Simulation summary

Crystal; Symmetry; System; Theory; Remark; Result
2H-silver cobaltite; -; O_i center, growth conditions most conducive to defect formation; r2SCAN with HSE06 band edges; further charges may be stable; "E_form at the VBM (q = 0) 3.46 eV; E_form at the VBM (q = -1) 5.89 eV"
Al2SiTe; I-42d; V_Si center, growth conditions most conducive to defect formation; r2SCAN+rVV10 with HSE06 band edges; further charges may be stable; "E_form at the VBM (q = +2) 1.96 eV; E_form at the VBM (q = +1) 2.30 eV; E_form at the VBM (q = 0) 2.51 eV; E_form at the VBM (q = -1) 3.64 eV; E_form at the VBM (q = -2) 4.88 eV; E_form at the VBM (q = -3) 6.72 eV"
CaHfTi2O7; P-1; H_i center, growth conditions most conducive to defect formation; r2SCAN with HSE06 band edges; further charges may be stable; "E_form at the VBM (q = +1) -1.99 eV; E_form at the VBM (q = -1) 5.72 eV"
stannite CuZn2GaSe4; I-42m; V_Zn center, growth conditions most conducive to defect formation; r2SCAN with HSE06 band edges; further charges may be stable; "E_form at the VBM (q = +2) 2.67 eV; E_form at the VBM (q = -1) 1.99 eV; E_form at the VBM (q = -2) 2.39 eV"
paralstonite barium calcium carbonate; -; K_Ba center, growth conditions most conducive to defect formation; r2SCAN with HSE06 band edges; further charges may be stable; "E_form at the VBM (q = 0) 0.78 eV; E_form at the VBM (q = -1) 2.35 eV"
monoclinic gallium(II) telluride; -; As_Te center, 4i site at (0.34, 0, 0.32), under the growth conditions most favorable for the defect; r2SCAN+rVV10 with HSE06 band edges; -; "E_form at the VBM (q = 0) 1.08 eV; E_form at the VBM (q = -1) 1.13 eV"
Bi12TiO20; I23; Pb on Bi's site, in the growth that favours it most; r2SCAN with HSE06 band edges; -; "E_form at the VBM (q = 0) 1.20 eV; E_form at the VBM (q = -1) 2.04 eV"
Mg2SnGeN4; Pmn2_1; V_Sn center, in equilibrium with the host's decomposition products; r2SCAN with HSE06 band edges; further charges may be stable; "E_form at the VBM (q = -2) 11.00 eV; E_form at the VBM (q = -3) 13.89 eV; E_form at the VBM (q = -4) 17.07 eV"
Mg5SeS4; I4/mmm; Se_S center, Wyckoff position 4e (0, 0, 0.1), at the chemical potential limit most favorable to the defect; r2SCAN with HSE06 band edges; -; "E_form at the VBM (q = +2) 0.10 eV; E_form at the VBM (q = +1) -0.14 eV; E_form at the VBM (q = 0) 0.04 eV"
Na4MgTeO6; C2; F_O center, Wyckoff position 4c at (0.24, 0.35, 0.71), growth conditions giving the defect its lowest formation energy; r2SCAN with HSE06 band edges; -; "E_form at the VBM (q = +1) -1.80 eV; E_form at the VBM (q = 0) 1.53 eV; E_form at the VBM (q = -1) 5.26 eV"
CuMg2AlSe4; I-42m; V_Al center, growth conditions most conducive to defect formation; r2SCAN with HSE06 band edges; -; E_form at the VBM (q = -3) 7.17 eV
sillenite bismuth silicon oxide; -; As_Si center, growth conditions most conducive to defect formation; r2SCAN with HSE06 band edges; -; "E_form at the VBM (q = +1) -2.57 eV; E_form at the VBM (q = -1) 3.36 eV"
MgCuAs; P4/nmm; Se_As center, growth conditions most conducive to defect formation; r2SCAN with HSE06 band edges; further charges may be stable; "E_form at the VBM (q = +1) 1.30 eV; E_form at the VBM (q = 0) 1.52 eV"
RuAsSe; P2_1; H_i center, growth conditions most conducive to defect formation; r2SCAN with HSE06 band edges; -; "E_form at the VBM (q = +1) 0.56 eV; E_form at the VBM (q = 0) 2.20 eV"
Mg2InPN4; Pmn2_1; N_In center, in equilibrium with the host's decomposition products; r2SCAN with HSE06 band edges; -; "E_form at the VBM (q = +2) 4.89 eV; E_form at the VBM (q = +1) 5.87 eV; E_form at the VBM (q = 0) 5.71 eV; E_form at the VBM (q = -1) 7.90 eV; E_form at the VBM (q = -2) 10.96 eV"
BaSm2PtO5; P4/mbm; V_O center, Wyckoff position 2b at (0, 0, 0.5), most favourable chemical potential limit for the defect; r2SCAN with HSE06 band edges; further charges may be stable; "E_form at the VBM (q = +2) -1.36 eV; E_form at the VBM (q = +1) 1.26 eV; E_form at the VBM (q = 0) 2.17 eV"
AgInSeS; Cc; In on Ag's site, in the growth that favours it most; r2SCAN+rVV10 with HSE06 band edges; further charges may be stable; "E_form at the VBM (q = +2) -0.57 eV; E_form at the VBM (q = +1) 0.59 eV; E_form at the VBM (q = 0) 1.80 eV"
SrPTe3; P2_1/c; V_P center, growth conditions most conducive to defect formation; r2SCAN+rVV10 with HSE06 band edges; -; "E_form at the VBM (q = +2) 0.25 eV; E_form at the VBM (q = +1) 0.24 eV; E_form at the VBM (q = 0) 1.38 eV; E_form at the VBM (q = -1) 2.47 eV"
skutterudite IrP3; Im-3; O on P's site, in the growth that favours it most; r2SCAN with HSE06 band edges; -; "E_form at the VBM (q = 0) 2.39 eV; E_form at the VBM (q = -1) 2.51 eV; E_form at the VBM (q = -2) 3.37 eV; E_form at the VBM (q = -3) 4.43 eV"
Zn3BeSe4; P-43m; Al_Be center, growth conditions most conducive to defect formation; r2SCAN with HSE06 band edges; -; "E_form at the VBM (q = +1) -1.63 eV; E_form at the VBM (q = 0) 1.33 eV; E_form at the VBM (q = -1) 4.66 eV"
t-zirconium oxide; -; Ru_Zr center, growth conditions most conducive to defect formation; r2SCAN with HSE06 band edges; further charges may be stable; "E_form at the VBM (q = +3) -3.20 eV; E_form at the VBM (q = -1) 5.11 eV; E_form at the VBM (q = -2) 9.59 eV; E_form at the VBM (q = -3) 13.88 eV"
BeCdGe2P4; I-4; Mn_Ge center, Wyckoff 2d, x = 0, y = 0.5, z = 0.75, most favourable chemical potentials for this defect; r2SCAN with HSE06 band edges; -; "E_form at the VBM (q = -1) 1.76 eV; E_form at the VBM (q = -2) 3.23 eV"
SrSc2S4; Pnma; Sr_i center, growth conditions most conducive to defect formation; r2SCAN with HSE06 band edges; further charges may be stable; E_form at the VBM (q = +2) 0.59 eV
akimotoite (MgSiO3); R-3; Mg on Si's site, in the growth that favours it most; r2SCAN with HSE06 band edges; further charges may be stable; "E_form at the VBM (q = -1) 5.42 eV; E_form at the VBM (q = -2) 8.36 eV"
RuP3; P-1; V_Ru center, 2i site at (0.27, 0.07, 0.63), under the growth conditions most favorable for the defect; r2SCAN with HSE06 band edges; further charges may be stable; "E_form at the VBM (q = -1) 4.44 eV; E_form at the VBM (q = -2) 5.97 eV; E_form at the VBM (q = -3) 8.09 eV; E_form at the VBM (q = -4) 10.51 eV"
BaAg2SnSe4; I222; Sn_Ba center, growth conditions most conducive to defect formation; r2SCAN+rVV10 with HSE06 band edges; further charges may be stable; E_form at the VBM (q = 0) 0.77 eV
Sr2NdTaO6; P2_1/c; Ta_Nd center, growth conditions most conducive to defect formation; r2SCAN with HSE06 band edges; -; "E_form at the VBM (q = +2) -7.50 eV; E_form at the VBM (q = +1) -3.05 eV; E_form at the VBM (q = 0) 2.13 eV; E_form at the VBM (q = -1) 7.06 eV; E_form at the VBM (q = -2) 12.61 eV"
CaTe2O5; P2_1/c; Te_i center, growth conditions most conducive to defect formation; r2SCAN with HSE06 band edges; -; E_form at the VBM (q = -2) 8.87 eV
diamond-cubic Ge; Fd-3m; interstitial K, in the growth that favours it most; r2SCAN with HSE06 band edges; -; "E_form at the VBM (q = +1) 3.61 eV; E_form at the VBM (q = 0) 4.37 eV"
Y2WO6 (yttrium oxytungstate); P2_12_12_1; Zr_Y center, at (0.02, 0.1, 0.47) on Wyckoff site 4a, growth optimized to form this defect; r2SCAN with HSE06 band edges; further charges may be stable; "E_form at the VBM (q = +1) -3.29 eV; E_form at the VBM (q = 0) 0.55 eV"
BaZr(BO3)2 (barium zirconium borate); R-3; N_O center, growth conditions most conducive to defect formation; r2SCAN with HSE06 band edges; -; "E_form at the VBM (q = +1) 1.42 eV; E_form at the VBM (q = 0) 2.58 eV; E_form at the VBM (q = -1) 5.04 eV"
K2Ca6Si4O15; P2/c; La_Ca center, 4g site at (0.49, 0.23, 0.42), under growth conditions most favorable to the defect; r2SCAN with HSE06 band edges; further charges may be stable; E_form at the VBM (q = +1) -3.90 eV